Simulation summary

CsFeAl₂F₉ [C2/c, no. 15] by HSE06 -> calculated bandgap energy 4.51 eV
Fe6AlSnC2 [Fm-3m] by PBEsol -> calculated bandgap energy 0.00 eV
LaY₇O₁₂ [C2/c, no. 15] by GW (G₀W₀@r2SCAN) -> calculated bandgap energy 6.03 eV
Ga₂B₅As₂Sb₅ [R3m, no. 160] by vdW-DF3-opt2 -> calculated bandgap energy 0.00 eV